At the r²SCAN+rVV10 level, LaPdBi₂ in #129 shows a R(450 nm) of 45 %, a R(550 nm) of 47 %, a R(633 nm) of 45 % and a R(650 nm) of 45 %.
According to r2SCAN, Pb₇Br₂F₁₂ in #174 has an ab-plane hole mass of 28 m0 and a c-axis hole effective mass of 2.4 m0.
At the r2SCAN level, LaPt3Sn in P4mm shows a Bader volume averaged over La sites of 20.8 Å³, a Bader volume averaged over Pt sites of 21.9 Å³ and a Bader volume averaged over Sn sites of 20.8 Å³.
At the r²SCAN+rVV10 level, NbMn₂Ga in #225 (lattice parameters set to MoMn₂Ga values) shows a magnetic moment of 1.30 μB per atom.